Calculated properties

According to r²SCAN with HSE06 band edges, a Vac_Sn center in AgSnO(AsO4) in C2/c, #15 has an unpaired-electron count n_unp at a net charge of -1 of 1 and an unpaired-electron count n_unp at a net charge of -2 of 0.00. At the r²SCAN with HSE06 band edges level, a Si_Sb center in kyawthuite (bismuth antimonate) shows an unpaired-electron count n_unp at a net charge of +2 of 1, an unpaired-electron count n_unp at a net charge of +1 of 0.00, an unpaired-electron count n_unp at a net charge of 0 of 1 and an unpaired-electron count n_unp at a net charge of -1 of 0.00.